Compound  Symmetry  Method  ΔH_f [eV atom⁻¹]
Li2GeO3  C2/c  GGA-PBEsol  -2.04